Within r2SCAN-L, Al2CoFe in P4/mmm, No. 123 is found to have a total magnetic moment of 0.47 μB per formula unit.